Simulation summary

Calculations on a Sn interstitial in Ca2SnO4 (calcium orthostannate) (Pbam) with DD-RSH-CAM (remark: further charges may be stable) yield a (3+/4+) transition level above the valence band of 3.63 eV, a (3+/4+) transition level below the conduction band of 2.33 eV, a (2+/3+) triple donor level above the valence band of 3.63 eV, a (2+/3+) triple donor level below the conduction band of 2.32 eV, a (+/2+) double donor level above the valence band of 4.31 eV and a (+/2+) double donor level below the conduction band of 1.64 eV.